Simulation summary

Within r2SCAN+rVV10, triclinic RbSeS (P1̄) is found to have a unit cell volume (24 atoms) of 766.3 Å³.